According to r2SCAN shifted to the HSE06 gap, Ca2Ga2SiO6(OH)2 (No. 121) has a no(589 nm) of 1.68 and a RI at 589 nm (along c) of 1.67.
According to DFT-r2SCAN, Ca4DyO(BO3)3 (Cm) has a powder d_eff of 1.46 pm/V, a max. d_SHG (all polarizations parallel) of 2.18 pm/V and a nonlinear optical Miller delta δM of 0.175 pm/V.